First-principles data

Calculations on orthorhombic Cs<sub>2</sub>PbO<sub>3</sub> [No. 36] with GGA-PBEsol yield a unit cell volume (24 atoms) of 532.0 Å³.